DFT results

* Pd₇In (I4/mmm): r²SCAN avg. Bader charge (Pd) -0.13 e, avg. Bader charge (In) 0.89 e
* TlPuWO₆ (Imma): r2SCAN+U 6s-projected electron count per Tl site in the occupied bands 1.9, occupied Tl 6s band centre relative to the VBM -3.49 eV, 6p-projected electron count per Tl site in the occupied bands 0.3, occupied Tl 6p band centre relative to the VBM -2.73 eV, 6d-projected electron count per Pu site in the occupied bands 1.5, occupied Pu 6d band centre relative to the VBM -3.51 eV
* Zr4ZnSb (P4/mcc): r²SCAN avg. Bader charge (Zr) 0.73 e, avg. Bader charge (Zn) -1.51 e, avg. Bader charge (Sb) -1.41 e
* samarium ditelluride (SmTe₂) (P4/nmm), holes: r2SCAN + SOC (remark: The undoped crystal's own electrons and holes change the coefficient by 10 μV/K or more up to 10²⁰ per cm³ at 300 K, up to 10²¹ at 600 K and up to 10²¹ at 900 K, and the second set's often at heavier doping and lower temperature too. Those values hang on the overlap, and on giving electrons and holes the same relaxation time. r2SCAN can close a real gap) 600 K Seebeck coefficient when doped to 1e+18 carriers per cubic centimeter 2 uV/K, 600 K Seebeck coefficient when doped to 1e+19 carriers per cubic centimeter 2 uV/K, 600 K Seebeck coefficient when doped to 1e+20 carriers per cubic centimeter 2 uV/K, 600 K Seebeck coefficient when doped to 1e+21 carriers per cubic centimeter 0 uV/K
* Cs₄Cu₃F₁₀ (C2): r²SCAN pressure derivative of the band gap -78.9 meV/GPa, computed band-gap deformation potential dE_g/d ln V 2.46 eV, computed change in the smallest direct energy gap per unit volumetric strain 2.43 eV, relative change in magnetic moment per unit volumetric strain, (dM/M)/(dV/V) 0.04, K 31.2 GPa
* LiScVO4 (Imma): r2SCAN+U shifted to the HSE06 gap n∞ 2.04, ion-clamped dielectric constant 4.16, n at 589 nm 2.10, Δn(λ → ∞) 0.161, optical anisotropy Δn (589 nm) 0.183, Abbe's number 24
* Al₄TeSeS₂ (R3m), at 1 GPa: r2SCAN+D3(BJ) lowest zone-center optical phonon frequency (negative if imaginary) 26.49 cm^-1
* Rb₂UTe₃O₁₂ (R3̄m): r²SCAN 4p-projected electron count per Rb site in the occupied bands 6.0, Rb 4p-band center vs. EF (occupied states) -11.43 eV, 6d-projected electron count per U site in the occupied bands 1.5, U 6d-band center vs. EF (occupied states) -5.48 eV, 5f-projected electron count per U site in the occupied bands 2.6, U 5f-band center vs. EF (occupied states) -2.42 eV
* Cu₂CoO₃ (Pmmn): r2SCAN+U maximum spin moment within an atomic sphere 2.56 Bohr magnetons, energy difference E_non-AM − EAM between the most stable non-altermagnetic and altermagnetic orders -99 meV per magnetic atom
* GdB6 on SiGe(110): r²SCAN interface energy E_int 1.26 J/m^2
* Na₅Pr₄Si₄O₁₆F (I4̄), V_Si center, in the growth that favours it most: r2SCAN with HSE06 band edges formation energy (EF = Eg/2) 3.31 eV
* Zn3In2Ge3N8 (Pm), O substituting for N (site 2 of 8), 1 in 16: HSE06 (remark: doubtful: it includes the strain energy of another functional's geometry) substitutional energy -0.7 eV
* CsVMo₂O₈ (P3̄m1): PBEsol maximum atom-resolved spin moment 1.323 Bohr magnetons
* tetragonal sodium aluminum hydride, holes: r2SCAN + SOC 300 K Seebeck coefficient when doped to 1e+18 carriers per cubic centimeter 760 uV/K, 300 K Seebeck coefficient when doped to 1e+19 carriers per cubic centimeter 562 uV/K, 300 K Seebeck coefficient when doped to 1e+20 carriers per cubic centimeter 364 uV/K, 300 K Seebeck coefficient when doped to 1e+21 carriers per cubic centimeter 172 uV/K
* Ca₃Rh₂Ga₃ (Pnma), neutral V_Ga center, site 4c at 0.36 0.25 0.58, Ga-rich: r²SCAN unrelaxed defect formation energy 2.21 eV, Δμ_tot 0.0 Bohr magnetons
* CoMn₂Te₄ (C2/m): r²SCAN DOS at EF 0.37 per eV per atom